Task: estimate the r2SCAN+rVV10 result for Mg substituting for W in WO3 in Pbcn (1 in 8) (remark: doubtful: the run may have ended in a false, metastable or unconverged electronic or spin state).
Answer: net magnetic moment of the simulation cell (spin only) 2 μB and largest atomic spin magnetic moment 1.427 μB

Task: estimate the r2SCAN+rVV10 result for Cs2CoVSe4 in Fddd.
Answer: net magnetization 0.00 μB per atom